| crystal | symmetry | system | theory | surface electron affinity χ [eV] | experiment |
|---|---|---|---|---|---|
| Rb$_2$AgTaS$_4$ | Fddd | (0 1 0) surface plane, 6.8 Å thick film | HSEsol | 2.09 | - |
| CaO | - | (1 0 0) surface plane, CaO termination above CaO, from the bulk band edges | hybrid DFT (HSE06) | -0.30 | CaO (Fm-3m): surface electron affinity = 0.8 eV (approximate) |